First-principles data

LiSc2NbO6 in R3, rhombohedral / HSE06+BSE / lowest direct exciton binding energy: 1.137 eV / excitation energy of the lowest-lying bright excitonic state: 4.587 eV / 589 nm refractive index with excitonic contributions included: 2.213
Y4FeGe8 in Pmm2, neutral Ge interstitial, 26-atom cell, from the pure elements / r2SCAN+rVV10 (remark: doubtful: it includes the strain energy of another functional's geometry) / energy of formation: 0.6 eV
formicaite (calcium methanoate) / r2SCAN+rVV10 / powder SHG coefficient: 0.00 pm/V / largest nonlinear optical coefficient d with fundamental and second harmonic polarised in the same direction: 0.00 pm/V
Mo2VSi6 in C222, orthorhombic / OFR2 / density of states within about 0.2 eV of the Fermi energy: 0.315 states/eV per atom
ZnSO4 in Cmcm, (111) surface, ending in half a plane of Zn over O / r2SCAN / change in distance of the outermost Zn atoms from the slab midplane on relaxation: -0.91 Å
CdZn3SiO6 in R3m / HSE06 / computed minimum direct band gap: 1.922 eV / harmonic mean of the directional hole effective masses: 0.983 m₀
BaScAu2 in P4/mmm, tetragonal / PBEsol / density of states within about 0.2 eV of the Fermi energy: 0.841 states/eV per atom / mean Fermi velocity ⟨v_F⟩: 4.159 10⁵ m/s / free-carrier plasma energy averaged over all directions: 4.412 eV / intraband plasma frequency ω_p (E ∥ ab): 4.399 eV / bare c-axis plasma frequency ω_p,c: 4.437 eV / ρ_0λ averaged over transport directions: 11.58 10⁻¹⁶ Ω m²
ScCu2Al3 in P6/mmm, hexagonal, Hf_Sc, doped with 11.1% hafnium / r2SCAN / density of states within about 0.4 eV of the Fermi energy: 0.288 states/eV per atom
MgI2/GaS van der Waals heterostructure / HSE06 with r2SCAN's spin-orbit shift / computed E_g(bottom layer): 3.30 eV / computed E_g(top layer): 4.25 eV
V2Ag3Zn in P4/mmm, tetragonal / v2-sregTM (remark: not the ground state; doubtful) / density of states within about 0.2 eV of the Fermi energy: 1.111 states/eV per atom
monoclinic lithium metavanadate in C2/c, monoclinic, conduction-band electrons / r2SCAN+SOC (remark: The electrons are so heavy that they may hop rather than move in bands, which the calculation assumes) / Seebeck coefficient at 900 K and a carrier concentration of 1e+18 cm⁻³: -858 μV/K / Seebeck coefficient at 900 K and a carrier concentration of 1e+19 cm⁻³: -660 μV/K / Seebeck coefficient at 900 K and a carrier concentration of 1e+20 cm⁻³: -462 μV/K / Seebeck coefficient at 900 K and a carrier concentration of 1e+21 cm⁻³: -266 μV/K
Mg5MnO6 in C2/m, monoclinic / r2SCAN+U / maximum sphere-projected spin moment: 4.22 μ_B